First-principles data

Al5CuS8 (#216) by PBEsol, with HSE06's band energies (remark: not converged) => momentum relaxation time of holes 10 fs, hole mobility from full matrix elements, along the best axis 12 cm²/(V s), weighted hole mobility, the mobility times the density-of-states mass to the power 3/2 210 cm²/(V s)